First-principles data

crystal, symmetry, theory, remark, result
"CdSe (100) [F-43m] with a CuAlTe2 (001) [I-42d] overlayer, fit 2", -, r2SCAN+rVV10, not checked against measurements, valence band offset ΔE_v (positive if lower in CdSe) 1.25 eV; conduction band offset ΔE_c (positive if lower in CdSe) 1.89 eV
C20H18N8NiS4, P-1, r2SCAN+rVV10 shifted to the HSE06 gap, -, refractive index in the long-wavelength limit 1.99; optical permittivity ε_opt 3.98; refractive index n (λ = 589 nm) 2.28; Δn(λ → ∞) 0.509; Δn(589 nm) 0.849; direct optical absorption onset E_onset at 1 μm⁻¹ 2.14 eV